Computed values

BiBaLi (P213)
functional: r2SCAN meta-GGA
volume of the unit cell: 439.0 Å³
number of formula units Z: 4
volume per atom: 36.58 Å³

PdAu2Cr (P4/mmm)
functional: r2SCAN meta-GGA
unit cell volume: 64.71 Å³
number of atoms in the cell: 4

Zn2AgSc (Fm-3m)
functional: PET-OMat-S (machine-learned potential)
unit cell volume: 270.4 Å³
number of formula units Z: 4

V4SiSb2 (I4/mcm)
functional: DFT (PBE)
unit-cell volume: 456.7 Å³
number of atoms in the cell: 28
volume per atom: 16.31 Å³

AlFe10Mn4B4 (P-42m)
functional: r2SCAN meta-GGA
cell volume V: 395.6 Å³
number of atoms in the cell: 38

Ta2ZrC3 (P-3m1)
functional: MACE-MPA-0 (machine-learned potential)
volume of the unit cell (6 atoms): 70.28 Å³

delta-MoN (P63mc)
functional: r2SCAN meta-GGA
unit cell volume: 160.7 Å³
number of formula units Z: 8
volume per atom: 10.04 Å³

Ca2CrF6 (Imma)
functional: DFT (PBE)
conventional cell volume: 516.6 Å³
number of atoms in the cell: 36

Hg3Sb2 (P-3m1)
functional: MACE-MPA-0 (machine-learned potential)
conventional cell volume (Z = 1): 142.3 Å³

ZrAl2PbO6 (P4/mmm)
functional: MACE-MPA-0 (machine-learned potential)
volume of the conventional unit cell: 105.5 Å³
number of atoms in the cell: 10
volume per atom: 10.55 Å³

MoNb2Hf (Immm)
functional: vdW-DF3-opt1
volume of the unit cell: 142.2 Å³
number of atoms in the cell: 8

Sn2CdPbSe4 (Pmmm)
functional: DFT (PBEsol)
volume of the conventional unit cell (Z = 1): 206.3 Å³

ZnAg2SiS2Se2 (C2)
functional: PET-MAD-S 1.6 (machine-learned potential)
volume of the conventional unit cell (16 atoms): 356.5 Å³
volume per atom: 22.28 Å³

Al2NiPt2Ru3 (P4/mmm)
functional: r2SCAN meta-GGA
cell volume (8 atoms): 107.9 Å³

SrMgZn2 (P63/mmc)
functional: r2SCAN meta-GGA
cell volume V (8 atoms): 202.2 Å³

MoTaSTe3 (P3m1)
functional: rev-vdW-DF2
unit cell volume: 145.5 Å³
number of formula units Z: 1

KAs4O6I (P6/mmm)
functional: r²SCAN+rVV10
unit-cell volume: 217.2 Å³
number of formula units Z: 1

GaBiO3 (Pmc21)
functional: r2SCAN meta-GGA
cell volume (Z = 2): 128.6 Å³
volume per atom: 12.86 Å³

copper (Fm-3m)
functional: DFT (PBEsol)
unit cell volume: 45.21 Å³
number of atoms in the cell: 4
volume per atom: 11.30 Å³

ordered BeI1.25Br0.75 (P1)
functional: PET-MAD-S 1.6+D3(BJ) (machine-learned potential)
volume of the unit cell: 379.8 Å³
number of atoms in the cell: 12

BiAgMg (P4/nmm)
functional: r2SCAN meta-GGA
volume of the unit cell: 141.3 Å³
number of formula units Z: 2

ReMoSe4 (Cm)
functional: PBE+D3(BJ)
volume of the conventional unit cell (Z = 2): 234.8 Å³
volume per atom: 19.57 Å³

AlBeF5 (P4/n)
functional: r2SCAN meta-GGA
unit cell volume: 137.9 Å³
number of atoms in the cell: 14

AuRbF6 (R-3m)
functional: HSE06 hybrid DFT
conventional cell volume (hexagonal axes, 24 atoms): 417.9 Å³